DFT results

| Compound | Symmetry | Functional | Sommerfeld coefficient γ [mJ/(mol K²)] |
|---|---|---|---|
| GaCoRhHf | #216 | PBEsol+DMFT | 20.456 |